Computed values

Compound & Space group & Method & Result \\
\hline
trigonal VCrLiF$_6$ & P-31c & HSE06 & unit-cell volume (Z = 2) 193.3 Å³ \\
orthorhombic Cu$_3$RhNi & Imm2 & SevenNet-l3i5 (machine-learned potential) & unit cell volume 122.7 Å³; number of atoms in the cell 10 \\
AgMg4GaS6 & P3 & r²SCAN & unit cell volume 268.7 Å³; number of formula units Z 1 \\
Cs3RbLi3Te3 & P4/nmm & PBEsol & unit-cell volume 780.0 Å³; number of formula units Z 2 \\